DFT results

Ag8ZnAl7O16 in R-3m, (01-12) surface, slab: large / BEEF-vdW, on RPBE's structures / energy of adsorption E_ad of oxygen at the BEEF-vdW level 2.99 eV / BEEF-vdW-computed energy of adsorption for OOH 3.93 eV / BEEF-vdW adsorption energy difference E_ads(O) − E_ads(OOH) -0.95 eV